Computed values

r²SCAN run on orthorhombic NiHoO3 in No. 62 (remark: 4f levels left out) finished: total mag. moment w/o 4f contribution = 1 μB per formula unit, magnetization excluding 4f moments = 0.22 T
r²SCAN run on orthorhombic CoPrGe2 in No. 63 finished: total mag. moment w/o 4f contribution = 0.00 μB per formula unit